Computed values

* Mg(ClO4)2(010) (space group No. 14), top layer O, then Cl and O: DFT (r2SCAN) energy of occupied surface states above the valence band maximum 0.92 eV, direction-averaged surface stress (tensile positive) 0.1 N/m
* Y4Al2O9(011) (space group No. 14), top layer O, then O and Al: DFT (r2SCAN) energy of occupied surface states above the valence band maximum 1.00 eV, energy separation of unfilled surface states below the conduction-band bottom 0.91 eV, direction-averaged surface stress (tensile positive) 1.2 N/m
* C16H12CdN10S2(011) (space group No. 2), top layer H, then CH: r2SCAN+rVV10 energy of occupied surface states above the valence band maximum 0.14 eV, energy separation of unfilled surface states below the conduction-band bottom 0.21 eV, direction-averaged surface stress (tensile positive) 0.0 N/m
* LiSbF4(110) (space group No. 198), top layer SbF, then F: DFT (r2SCAN) energy of occupied surface states above the valence band maximum 0.50 eV, energy separation of unfilled surface states below the conduction-band bottom 0.15 eV, direction-averaged surface stress (tensile positive) 0.3 N/m